{"compound": "Zr3NiIr2Ga2Al", "space_group": "Amm2", "method": "DFT-r2SCAN", "Drude plasma energy ħΩ_p [eV]": 3.54, "root-mean-square Fermi velocity [×10⁵ m/s]": 4.36, "interconnect figure of merit ρλ [×10⁻¹⁶ Ω m²]": 19.2, "minimum plasma frequency [eV]": 1.57, "maximum plasma frequency [eV]": 5.69, "ρλ product along the best axis [×10⁻¹⁶ Ω m²]": 7.92}
{"compound": "intermetallic RhPd6Zn5", "space_group": "Cmmm", "method": "DFT-r2SCAN", "Drude plasma energy ħΩ_p [eV]": 3.88, "root-mean-square Fermi velocity [×10⁵ m/s]": 4.30, "interconnect figure of merit ρλ [×10⁻¹⁶ Ω m²]": 16.0, "minimum plasma frequency [eV]": 3.17, "maximum plasma frequency [eV]": 4.34, "ρλ product along the best axis [×10⁻¹⁶ Ω m²]": 12.7}
{"compound": "BaAu", "space_group": "Fm-3m", "method": "DFT-r2SCAN", "Drude plasma energy ħΩ_p [eV]": 4.28, "root-mean-square Fermi velocity [×10⁵ m/s]": 6.35, "interconnect figure of merit ρλ [×10⁻¹⁶ Ω m²]": 17.7}
{"compound": "intermetallic La2ZrFe9", "space_group": "R-3m", "method": "DFT-r2SCAN", "Drude plasma energy ħΩ_p [eV]": 3.18, "root-mean-square Fermi velocity [×10⁵ m/s]": 2.75, "interconnect figure of merit ρλ [×10⁻¹⁶ Ω m²]": 15.4, "minimum plasma frequency [eV]": 2.92, "maximum plasma frequency [eV]": 3.30, "ρλ product along the best axis [×10⁻¹⁶ Ω m²]": 13.3}
{"compound": "Sc4NS", "space_group": "C2/m", "method": "DFT-r2SCAN", "Drude plasma energy ħΩ_p [eV]": 1.64, "root-mean-square Fermi velocity [×10⁵ m/s]": 2.38, "interconnect figure of merit ρλ [×10⁻¹⁶ Ω m²]": 48.5, "minimum plasma frequency [eV]": 0.66, "maximum plasma frequency [eV]": 2.53, "ρλ product along the best axis [×10⁻¹⁶ Ω m²]": 22.5}
{"compound": "NiSe2", "space_group": "P-3m1", "method": "r2SCAN+rVV10", "Drude plasma energy ħΩ_p [eV]": 4.42, "root-mean-square Fermi velocity [×10⁵ m/s]": 5.68, "interconnect figure of merit ρλ [×10⁻¹⁶ Ω m²]": 15.0, "minimum plasma frequency [eV]": 4.33, "maximum plasma frequency [eV]": 4.47, "ρλ product along the best axis [×10⁻¹⁶ Ω m²]": 14.9}
{"compound": "Fe2Ni3Pt", "space_group": "C2/m", "method": "DFT-r2SCAN", "Drude plasma energy ħΩ_p [eV]": 5.20, "root-mean-square Fermi velocity [×10⁵ m/s]": 4.24, "interconnect figure of merit ρλ [×10⁻¹⁶ Ω m²]": 11.8, "minimum plasma frequency [eV]": 5.11, "maximum plasma frequency [eV]": 5.30, "ρλ product along the best axis [×10⁻¹⁶ Ω m²]": 11.1}
{"compound": "intermetallic YPtGa4", "space_group": "P-1", "method": "DFT-r2SCAN", "Drude plasma energy ħΩ_p [eV]": 3.53, "root-mean-square Fermi velocity [×10⁵ m/s]": 5.87, "interconnect figure of merit ρλ [×10⁻¹⁶ Ω m²]": 25.0, "minimum plasma frequency [eV]": 2.52, "maximum plasma frequency [eV]": 4.50, "ρλ product along the best axis [×10⁻¹⁶ Ω m²]": 16.4}
{"compound": "sodium cerium oxide Na5CeO5", "space_group": "C2/m", "method": "DFT-r2SCAN", "Drude plasma energy ħΩ_p [eV]": 0.94, "root-mean-square Fermi velocity [×10⁵ m/s]": 0.98, "interconnect figure of merit ρλ [×10⁻¹⁶ Ω m²]": 62.0, "minimum plasma frequency [eV]": 0.81, "maximum plasma frequency [eV]": 1.11, "ρλ product along the best axis [×10⁻¹⁶ Ω m²]": 48.1}
{"compound": "intermetallic La2Ag3Au4", "space_group": "Fmmm", "method": "DFT-r2SCAN", "Drude plasma energy ħΩ_p [eV]": 3.90, "root-mean-square Fermi velocity [×10⁵ m/s]": 4.79, "interconnect figure of merit ρλ [×10⁻¹⁶ Ω m²]": 17.2, "minimum plasma frequency [eV]": 3.67, "maximum plasma frequency [eV]": 4.02, "ρλ product along the best axis [×10⁻¹⁶ Ω m²]": 16.6}
{"compound": "intermetallic Y4Pd3Al16", "space_group": "P4/mmm", "method": "DFT-r2SCAN", "Drude plasma energy ħΩ_p [eV]": 2.97, "root-mean-square Fermi velocity [×10⁵ m/s]": 5.46, "interconnect figure of merit ρλ [×10⁻¹⁶ Ω m²]": 33.1, "minimum plasma frequency [eV]": 1.85, "maximum plasma frequency [eV]": 3.40, "ρλ product along the best axis [×10⁻¹⁶ Ω m²]": 26.1}
{"compound": "niobium vanadium zinc carbide Nb2V4Zn3C3", "space_group": "C2/c", "method": "DFT-r2SCAN", "Drude plasma energy ħΩ_p [eV]": 1.73, "root-mean-square Fermi velocity [×10⁵ m/s]": 1.82, "interconnect figure of merit ρλ [×10⁻¹⁶ Ω m²]": 32.7, "minimum plasma frequency [eV]": 1.65, "maximum plasma frequency [eV]": 1.82, "ρλ product along the best axis [×10⁻¹⁶ Ω m²]": 31.1}
{"compound": "Ti3Ni4Zn", "space_group": "R-3m", "method": "DFT-r2SCAN", "Drude plasma energy ħΩ_p [eV]": 3.24, "root-mean-square Fermi velocity [×10⁵ m/s]": 2.53, "interconnect figure of merit ρλ [×10⁻¹⁶ Ω m²]": 12.9, "minimum plasma frequency [eV]": 3.00, "maximum plasma frequency [eV]": 3.36, "ρλ product along the best axis [×10⁻¹⁶ Ω m²]": 12.1}
{"compound": "Mn4GeC2As", "space_group": "P-6m2", "method": "DFT-r2SCAN", "Drude plasma energy ħΩ_p [eV]": 3.01, "root-mean-square Fermi velocity [×10⁵ m/s]": 3.48, "interconnect figure of merit ρλ [×10⁻¹⁶ Ω m²]": 20.6, "minimum plasma frequency [eV]": 2.33, "maximum plasma frequency [eV]": 3.30, "ρλ product along the best axis [×10⁻¹⁶ Ω m²]": 17.5}
{"compound": "intermetallic NiRh5Ir6", "space_group": "Immm", "method": "DFT-r2SCAN", "Drude plasma energy ħΩ_p [eV]": 6.06, "root-mean-square Fermi velocity [×10⁵ m/s]": 4.10, "interconnect figure of merit ρλ [×10⁻¹⁶ Ω m²]": 6.21, "minimum plasma frequency [eV]": 5.84, "maximum plasma frequency [eV]": 6.22, "ρλ product along the best axis [×10⁻¹⁶ Ω m²]": 5.94}
{"compound": "niobium platinum nitride Nb2PtN", "space_group": "Cmcm", "method": "DFT-r2SCAN", "Drude plasma energy ħΩ_p [eV]": 3.95, "root-mean-square Fermi velocity [×10⁵ m/s]": 4.34, "interconnect figure of merit ρλ [×10⁻¹⁶ Ω m²]": 14.6, "minimum plasma frequency [eV]": 1.69, "maximum plasma frequency [eV]": 5.44, "ρλ product along the best axis [×10⁻¹⁶ Ω m²]": 7.93}